Simulation summary

Fe4 Mn1 O8 Zn1 (#216) by r2SCAN+U → formation energy -1.77 eV per atom
C16H11Cl4CsO6 (#2), holes in the valence band by HSE06 with spin–orbit coupling (remark: The holes are so heavy that they may hop rather than move in bands, which the calculation assumes) → highest power factor over relaxation time (300 K) 8.3 ×10¹⁰ W/(m K² s), highest power factor over relaxation time (600 K) 9.4 ×10¹⁰ W/(m K² s), highest power factor over relaxation time (900 K) 8.5 ×10¹⁰ W/(m K² s)
Al5 Cu1 Ni2 (#3) by SevenNet-l3i5 (machine-learned potential) → bulk modulus 136 GPa
O1 Sc4 Y1 (#63) by r²SCAN → root mean square Fermi speed 0.22 ×10⁶ m/s, coupling weighted logarithmic mean phonon energy 16 meV, coupling weighted root mean square phonon energy 20 meV, lambda times mean square phonon energy 180 meV², phonon energy below which half of lambda lies 17 meV, highest phonon energy 46 meV
Mg2Pt2Zn3 (C2/m) by r²SCAN → volume 15.1 Å³ per atom
Ge2 Na1 Pd2 (#139) by r²SCAN → plasma frequency 5.45 eV, rms Fermi velocity 7.44 ×10⁵ m/s, resistivity times mean free path 12.7 ×10⁻¹⁶ Ω m², lowest plasma frequency 5.43 eV, highest plasma frequency 5.49 eV, resistivity times mean free path along best axis 12.3 ×10⁻¹⁶ Ω m²
Ba3 In4 Mg2 (#12) by r²SCAN → states at the Fermi level 0.66 per eV per atom
B7 Ba1 Ir4 K1 N7 Pt2 Te12 Tl1 (#143) by r2SCAN+rVV10 → theoretical band gap 0.23 eV
stannite CuZn2InSe4, holes in the valence band by r2SCAN with spin–orbit coupling (remark: The undoped crystal's own electrons and holes change the coefficient by 10 μV/K or more up to 10¹⁸ per cm³ at 600 K and up to 10¹⁹ at 900 K, and the second set's often at heavier doping and lower temperature too. Those values, of which some even have their sign reversed, hang on the gap, and on giving electrons and holes the same relaxation time. r2SCAN usually makes a gap too narrow. HSE06 gives these bands a gap of 1.37 eV) → highest power factor over relaxation time (300 K) 15 ×10¹⁰ W/(m K² s), highest power factor over relaxation time (600 K) 42 ×10¹⁰ W/(m K² s), highest power factor over relaxation time (900 K) 60 ×10¹⁰ W/(m K² s)
Ca1 Cu2 Mg2 Sn2 (#166) by r²SCAN → mean Bader basin volume (Ca) 15.4 Å³, mean Bader basin volume (Mg) 7.0 Å³, mean Bader basin volume (Cu) 21.8 Å³, mean Bader basin volume (Sn) 38.1 Å³
pyrochlore Gd2Zr2O7 by HSE → theoretical least direct gap 4.70 eV
Al1 La3 Mg1 S7 (#173), conduction electrons by HSE06 with spin–orbit coupling → Seebeck coefficient at 600 K (doping 1e+18 per cm³) -602 μV/K, Seebeck coefficient at 600 K (doping 1e+19 per cm³) -405 μV/K, Seebeck coefficient at 600 K (doping 1e+20 per cm³) -212 μV/K, Seebeck coefficient at 600 K (doping 1e+21 per cm³) -54 μV/K
Ge6 Ir7 Y4 (#229) by r²SCAN → states at the Fermi level per eV per atom of its element (Y 4d) 0.36, states at the Fermi level per eV per atom of its element (Ir 5d) 0.35, states at the Fermi level per eV per atom of its element (Ge 4s) 0.008, states at the Fermi level per eV per atom of its element (Ge 4p) 0.13
Se3 V2 (#15) by r2SCAN with spin–orbit coupling → orbital moments (spins along b, V) -0.024 μB
Ge2 Lu2 Mg1 (#127) by r²SCAN → plasma frequency 2.93 eV, rms Fermi velocity 5.49 ×10⁵ m/s, resistivity times mean free path 32.6 ×10⁻¹⁶ Ω m², lowest plasma frequency 2.57 eV, highest plasma frequency 3.53 eV, resistivity times mean free path along best axis 22.3 ×10⁻¹⁶ Ω m²
As2 O8 V1 Yb1 (#12) by r2SCAN+U → nearest neighbours (As–O) 1.66 Å, nearest neighbours (V–O) 1.90 Å, nearest neighbours (Yb–O) 2.24 Å